crystal & space group & method & result \\
\hline
CaPtAs & I41md & r2SCAN & unscreened plasma energy of free electrons 3.18 eV; least unscreened plasma energy over polarisations 2.20 eV; lowest plasmon 14.13 eV; plasmonic quality −ε1/ε2 at 633 nm 0.29; sunlight absorbed by an opaque piece 49 %; daylight through a 10 nm film 47 % \\
La2GaSiBr2 & P3m1 & r2SCAN+rVV10 & energy of formation -1.5 eV per atom \\